Simulation summary

| Compound | Theory | Remark | Result |
|---|---|---|---|
| BaxPb1−xSnO3 (x = 0.5)/LaGaxY1−xO3 (x = 0.25) heterojunction, pseudomorphic on Ba0.5Pb0.5SnO3(001) | a dielectric-dependent hybrid+SOC | this method failed a lab check: barrier for electrons | conduction band lineup (LaGa0.25Y0.75O3 measured from Ba0.5Pb0.5SnO3) 3.302 eV |
| Ba0.5Ca0.5Hf0.25Sn0.75O3/CaHfO3 heterojunction, pseudomorphic on KTaO3(001) | a dielectric-dependent hybrid+SOC | this method failed a lab check: barrier for electrons | conduction band lineup (CaHfO3 measured from Ba0.5Ca0.5Hf0.25Sn0.75O3) 1.819 eV |
| InxGa1−xAs (x = 0.5)/InxAl1−xAs (x = 0.5625) heterojunction, pseudomorphic on InP(001) | HSE06+SOC | - | conduction band lineup (In0.5625Al0.4375As measured from In0.5Ga0.5As) 0.408 eV; valence band lineup (In0.5Ga0.5As measured from In0.5625Al0.4375As) 0.233 eV; calculated bandgap of In0.5Ga0.5As 0.652 eV; calculated bandgap of In0.5625Al0.4375As 1.293 eV |
| GaAs1−xSbx (x = 0.25)/AlxGa1−xAs (x = 0.25) heterojunction, pseudomorphic on GaAs0.75P0.25(001) | HSE06+SOC | - | conduction band lineup (Al0.25Ga0.75As measured from GaAs0.75Sb0.25) 0.154 eV; valence band lineup (GaAs0.75Sb0.25 measured from Al0.25Ga0.75As) 0.544 eV; calculated bandgap of GaAs0.75Sb0.25 0.974 eV; calculated bandgap of Al0.25Ga0.75As 1.67 eV |
| InxGa1−xAs (x = 0.5625)/AlAs1−xSbx (x = 0.875) heterojunction, pseudomorphic on InP(001) | HSE06+SOC | - | conduction band lineup (AlAs0.125Sb0.875 measured from In0.5625Ga0.4375As) 0.911 eV; valence band lineup (In0.5625Ga0.4375As measured from AlAs0.125Sb0.875) -0.336 eV; calculated bandgap of In0.5625Ga0.4375As 0.601 eV; calculated bandgap of AlAs0.125Sb0.875 1.18 eV |
| GaSb/Al0.5Ga0.5As0.125Sb0.875 heterojunction, pseudomorphic on GaSb(001) | HSE06+SOC | - | conduction band lineup (Al0.5Ga0.5As0.125Sb0.875 measured from GaSb) 0.278 eV; valence band lineup (GaSb measured from Al0.5Ga0.5As0.125Sb0.875) 0.270 eV; calculated bandgap of GaSb 0.589 eV; calculated bandgap of Al0.5Ga0.5As0.125Sb0.875 1.138 eV |
| ZnxCd1−xSe (x = 0.6875)/ZnxMg1−xSe (x = 0.25) heterojunction, pseudomorphic on Zn0.75Cd0.25Se(001) | HSE06+SOC | - | conduction band lineup (Zn0.25Mg0.75Se measured from Zn0.6875Cd0.3125Se) 0.570 eV; valence band lineup (Zn0.6875Cd0.3125Se measured from Zn0.25Mg0.75Se) 0.653 eV; calculated bandgap of Zn0.6875Cd0.3125Se 1.91 eV; calculated bandgap of Zn0.25Mg0.75Se 3.13 eV |